PBEsol run on KGaSi (P-6m2) finished: cell volume V = 79.78 Å³, number of atoms in the cell = 3
PBEsol run on ZrPtCuAl (F-43m) finished: cell volume V = 250.5 Å³, number of formula units Z = 4
r²SCAN run on YNbSn (P4/nmm) finished: cell volume V (6 atoms) = 144.0 Å³, volume per atom = 24.00 Å³
PBEsol run on KNbSe3 (Pm-3m) finished: cell volume V = 128.9 Å³, number of formula units Z = 1, volume per atom = 25.78 Å³